{"formula": "Mg3RhAg2", "sg": "P-3m1", "xc": "DFT-PBEsol", "cell volume V [Å³]": 197.9, "number of formula units Z": 2}
{"formula": "HfCrGe", "sg": "Pnma", "xc": "DFT (r2SCAN)", "cell volume V [Å³]": 199.9, "number of atoms in the cell": 12}
{"formula": "lanthanum zirconate pyrochlore", "xc": "revTPSS", "cell volume V [Å³]": 1264, "number of formula units Z": 8, "volume per atom [Å³]": 14.36}
{"formula": "orthorhombic intermetallic PdCuSn8", "sg": "C222", "xc": "AM05", "cell volume V [Å³]": 468.1, "number of atoms in the cell": 20}
{"formula": "tetragonal intermetallic HfZr2Ni2", "sg": "P4/mbm", "xc": "DFT (r2SCAN)", "cell volume V (10 atoms) [Å³]": 175.3}
{"formula": "tetragonal tantalum germanide Ta5Ge3", "sg": "I4/mcm", "xc": "PBE+D3", "cell volume V [Å³]": 522.2, "number of atoms in the cell": 32}
{"formula": "tetragonal intermetallic RbGa3", "sg": "I-4m2", "xc": "DFT (r2SCAN)", "cell volume V [Å³]": 592.3, "number of atoms in the cell": 24}
{"formula": "monoclinic intermetallic La4PdSn", "sg": "P21/m", "xc": "DFT (r2SCAN)", "cell volume V (12 atoms) [Å³]": 368.5}
{"formula": "orthorhombic SrV2O6 (strontium metavanadate)", "sg": "Pnma", "xc": "DFT (r2SCAN)", "cell volume V [Å³]": 449.3, "number of atoms in the cell": 36}
{"formula": "triclinic scandium aluminum oxide ScAl3O6", "sg": "P1", "xc": "DFT (r2SCAN)", "cell volume V (Z = 1) [Å³]": 136.6}
{"formula": "alpha-zirconium", "xc": "DFT-PBE", "cell volume V [Å³]": 46.80, "number of atoms in the cell": 2, "volume per atom [Å³]": 23.40}
{"formula": "hexagonal H2CdO2", "xc": "r²SCAN+D3(BJ)", "cell volume V [Å³]": 48.76, "number of formula units Z": 1}